Computed values

Task: estimate the HSE06 result for Pt$_{3}$Hg$_{2}$ (P$\bar{3}$m1).
Answer: density of states N(E) averaged over approximately E$_{F}$ ± 0.2 eV 0.464 states/eV per atom

Task: estimate the vdW-DF-C09 result for MnAu3 (I4/mmm) (remark: not the ground state).
Answer: density of states N(E) averaged over approximately E$_{F}$ ± 0.2 eV 0.481 states/eV per atom, spin polarization ratio near the Fermi energy -41.63 % and largest local spin magnetic moment μ$_{spin}$ 4.024 μ_B

Task: estimate the BEEF-vdW result for TaWC$_{2}$ (Imm2) (on the lattice of TaWN2).
Answer: density of states N(E) averaged over approximately E$_{F}$ ± 0.2 eV 0.617 states/eV per atom

Q: What does PBEsol give for the (11$\bar{2}$0) face of YRhAl$_{4}$Ge$_{2}$ (R$\bar{3}$m) (4.1 Å film)?
A: The density of states N(E) averaged over approximately E$_{F}$ ± 0.2 eV is 0.331 states/eV per atom.

Q: What does vdW-DF2 give for YSc$_{4}$Ni$_{5}$ (P4/mmm) (remark: doubtful)?
A: The density of states N(E) averaged over approximately E$_{F}$ ± 0.2 eV is 0.641 states/eV per atom.

Task: estimate the r²SCAN-L result for NbWSiC3 (P3m1).
Answer: density of states N(E) averaged over approximately E$_{F}$ ± 0.2 eV 0.435 states/eV per atom

Task: estimate the PBEsol result for the (11$\bar{2}$0) face of Sc$_{4}$C$_{2}$F (R$\bar{3}$m) (8.2 Å film).
Answer: density of states N(E) averaged over approximately E$_{F}$ ± 0.2 eV 0.702 states/eV per atom

Task: estimate the LDA result for the (110) face of HfPdCuGa (F$\bar{4}$3m) (8.8 Å film).
Answer: density of states N(E) averaged over approximately E$_{F}$ ± 0.2 eV 0.610 states/eV per atom